Computed values

Formula, Symmetry, Method, Result, experimental value
Li5Mn4O10, P1, r²SCAN+U, calculated lowest direct bandgap 0.77 eV, -
BiOF, "Pnma, orthorhombic", HSE06 hybrid DFT, calculated lowest direct bandgap 4.66 eV; calculated band gap including spin-orbit coupling 4.19 eV, "BiOF (P4/nmm): band gap 3.4 eV; BiOF (matlockite (PbFCl) type, P4/nmm): band gap 3.6 eV"